{"formula": "Sr2MgPt3Zn4", "sg": "P-4m2", "xc": "r²SCAN", "field gradient Vzz (Sr) [×10²¹ V/m²]": 3.23, "field gradient's asymmetry (Sr)": 0.18, "quadrupole coupling size (Sr) [MHz]": 23.8, "highest NQR line (Sr) [MHz]": 3.96, "field gradient Vzz (Mg) [×10²¹ V/m²]": 0.64, "field gradient's asymmetry (Mg)": 0.00}
{"formula": "BCl₂₀Cs₃Zr₇", "sg": "R3̄c, no. 167", "xc": "r2SCAN+rVV10", "electron mass (in the ab plane) [m_e]": 14}
{"formula": "tetragonal InGaSb₂(100) [zincblende (110)] with an α-MoGe₂(001) overlayer", "xc": "r2SCAN+rVV10", "remark": "this method failed a lab check: work of separation", "work of separation [J/m²]": 2.02}
{"formula": "HgZn3O4", "sg": "P-4m2", "xc": "MACE-MPA-0 (machine-learned potential)", "elastic constant C44 [GPa]": 40.54, "Poisson's ratio (Hill average)": 0.378, "longitudinal speed of sound in a polycrystal [km/s]": 4.724, "transverse speed of sound in a polycrystal [km/s]": 2.092, "elastic Debye temperature [K]": 293.4}
{"formula": "Ca₈MgSr₄", "sg": "C2/m, no. 12", "xc": "r²SCAN", "energy of formation [eV/atom]": 0.02}
{"formula": "Ni₄P₂Tb", "sg": "P4₂/mnm, no. 136", "xc": "r²SCAN", "resistivity times mean free path along worst axis [×10⁻¹⁶ Ω m²]": 19.2}
{"formula": "O₆RuSrTe", "sg": "P312, no. 149", "case": "for T = 300 K", "xc": "r²SCAN", "frequency below which heat is carried in 100 nm grains (50%) [cm-1]": 74, "frequency below which heat is carried in 100 nm grains (90%) [cm-1]": 181}
{"formula": "Sc4Zr3O12", "sg": "P1", "xc": "r²SCAN", "gap slope with pressure [meV/GPa]": 10.2, "calculated gap slope with log volume [eV]": -1.97, "calculated least direct gap slope with log volume [eV]": -2.51, "hydrostatic bulk modulus [GPa]": 194}
{"formula": "Ra2NpPuO6", "sg": "Fm-3m", "xc": "r2SCAN shifted to the HSE06 gap", "refractive index at long wavelengths": 2.05, "electronic permittivity": 4.22, "refractive index at 589 nm": 2.12, "onset of direct absorption at 1 per μm [eV]": 2.86, "calculated onset above band gap [eV]": 0.11, "onset of direct absorption at 10 per μm [eV]": 3.33}
{"formula": "AgAuBi₆", "sg": "R3̄, no. 148", "xc": "r2SCAN+rVV10", "mean interband ε2 from 800 to 2500 nm": 76}
{"formula": "ordered Mg₀.₂₅Hg₀.₂₅Cd₀.₅S", "sg": "I4̄2m, no. 121", "xc": "derived from AMSET without the carriers' screening of phonons (r2SCAN's bands fitted to HSE06's, with spin-orbit coupling), and from the phonons' Boltzmann equation (r2SCAN+rVV10)", "peak figure of merit with electrons at 600 K for the lattice scaled from 300 K": 0.169}
{"formula": "Ir₂ScTa", "sg": "Pm, no. 6", "xc": "r²SCAN", "reflectance (450 nm) [%]": 50, "reflectance (550 nm) [%]": 52, "reflectance (633 nm) [%]": 55, "reflectance (650 nm) [%]": 56}